At the DFT-LDA level, hexagonal zirconium bismuth arsenide (Zr2BiAs) (P6_3/mmc) shows a density of states N(E) averaged over approximately E_F ± 0.4 eV of 0.355 states/eV per atom.

According to r2SCAN with HSE06 band edges, a substitutional silicon impurity at the gallium site (Si_Ga) in orthorhombic gallium vanadium oxide (GaVO4) (Cmcm) (remark: further charges may be stable) has a number of unpaired electrons in the +1 charge state of 0.00 and a number of unpaired electrons in the 0 charge state of 1.

According to r2SCAN+rVV10, a 2D form of orthorhombic PbCN2 (Pnma) (1 layer thick) has a cleavage energy of 0.41 J m⁻².

According to r2SCAN + spin-orbit coupling, LaWN3 (R3c) (remark: The undoped crystal's own electrons and holes change the coefficient by 10 μV/K or more up to 10¹⁸ per cm³ at 900 K, and the second set's often at heavier doping and lower temperature too. Those values hang on the gap, and on giving electrons and holes the same relaxation time. r2SCAN usually makes a gap too narrow. HSE06 gives these bands a gap of 1.91 eV) has an intrinsic thermopower at 900 K with a scattering rate proportional to the density of states of -323 μV K⁻¹.

At the r2SCAN with HSE06's shift level, Ge0.44Te0.17Se0.39 glass (remark: a learned potential made the glass) shows a n (λ = 1550 nm) of 3.660.

At the HSE06 hybrid DFT level, Ag2CuP4O12 (C2/c) shows a max. abs. magnetic moment per Cu atom (within atomic spheres) of 0.80 μB.

According to DD-RSH-CAM, MgPbF6 (R-3) (on the lattice of CdPbF6) has a calculated bandgap of 9.28 eV.

According to r2SCAN with HSE06 band edges, a substitutional boron impurity at the silicon site (B_Si) in monoclinic Al2CaSiO6 (Cc) has an E_ZPL (electron capture, initial charge 0) of 5.40 eV, a Franck–Condon shift for electron capture at charge 0 of 1.18 eV, a mean phonon energy E_ph for capture of an electron by the 0 charge state of 80 meV, a lower bound to the Huang-Rhys S factor for electron capture at a centre in charge state 0 of 14.7, a classical energy barrier to non-radiative electron capture by the defect in charge state 0 of 3.77 eV and a peak emission energy E_em for electron capture at charge 0 (if radiative) of 4.22 eV.

According to r2SCAN meta-GGA, the (10-2) surface of V8MoGe (P2/m) has a vacuum work function of 4.11 eV.

According to r2SCAN meta-GGA, trigonal sodium lithium rhenium fluoride (NaLiReF6) (P-31c) has a Re magnetic moment of 1.49 μB and a F magnetic moment of 0.07 μB.

According to DFT (PBEsol), orthorhombic ordered Sc0.5In0.5N (Pmma) (remark: without LO-TO splitting) has a highest phonon wavenumber at q = 0 (without LO–TO splitting) of 589 cm-1.

According to r2SCAN+rVV10, CrB4 (101) (Pnnm) grown on CaO (100) (Fm-3m) has a d_min (film–substrate) of 1.43 Å and an interfacial dipole of 2.69 eV.